DFT results

DFT-r2SCAN gives Na2Sc2Sb2O [I4/mmm] a magnitude of the Sc quadrupole coupling constant of 14.8 MHz, a highest Sc NQR frequency of 3.01 MHz, a principal EFG component V_zz at the Sb site of -0.87 ×10²¹ V/m², an electric field gradient asymmetry η at the antimony nucleus of 0.00, a magnitude of the Sb quadrupole coupling constant of 11.4 MHz and a highest Sb NQR frequency of 3.41 MHz.
DFT-r2SCAN predicts that Li3CrH2O2 [Cmmm] has a magnitude of the O quadrupole coupling constant of 1.78 MHz, a highest O NQR frequency of 0.522 MHz, a principal EFG component V_zz at the H site of 0.46 ×10²¹ V/m², an electric field gradient asymmetry η at the hydrogen nucleus of 0.00, a magnitude of the H quadrupole coupling constant of 0.032 MHz and a highest H NQR frequency of 0.024 MHz.
DFT-r2SCAN gives tetragonal intermetallic BaNiPdSn2 [I-4m2] a magnitude of the Pd quadrupole coupling constant of 53.7 MHz, a highest Pd NQR frequency of 16.1 MHz, a principal EFG component V_zz at the Sn site of 13.2 ×10²¹ V/m² and an electric field gradient asymmetry η at the tin nucleus of 0.20.
r²SCAN+U predicts that monoclinic potassium titanium fluoride KTi2F7 [P2/m] has a magnitude of the Ti quadrupole coupling constant of 43.4 MHz and a highest Ti NQR frequency of 9.30 MHz.